{"formula": "AuPdSn2", "sg": "P-3m1", "xc": "PBEsol", "unit cell volume (Z = 1) [Å³]": 83.77, "volume per atom [Å³]": 20.94}
{"formula": "CMg2NSc6", "sg": "Fm-3m", "xc": "r2SCAN", "cell volume [Å³]": 759.2, "number of atoms in the cell": 40}
{"formula": "PdSb3Ti2", "sg": "P-4m2", "xc": "r2SCAN", "unit cell volume (Z = 1) [Å³]": 122.1, "volume per atom [Å³]": 20.34}
{"formula": "cadmium(II) sulfide", "sg": "P-6m2", "xc": "r2SCAN+rVV10", "unit cell volume (2 atoms) [Å³]": 41.38}
{"formula": "LaRu2Zn", "sg": "P63/mmc", "xc": "PBEsol", "cell volume V [Å³]": 422.4, "number of formula units Z": 6}
{"formula": "AlCs3P2", "sg": "P2_1/c", "xc": "r2SCAN+rVV10", "unit cell volume (Z = 8) [Å³]": 1791}
{"formula": "K3Sr2Te6U", "sg": "C2/m", "xc": "r2SCAN+rVV10", "conventional cell volume [Å³]": 907.4, "number of formula units Z": 2}
{"formula": "AlV3", "sg": "P4/mmm", "xc": "r2SCAN", "unit cell volume (4 atoms) [Å³]": 56.80}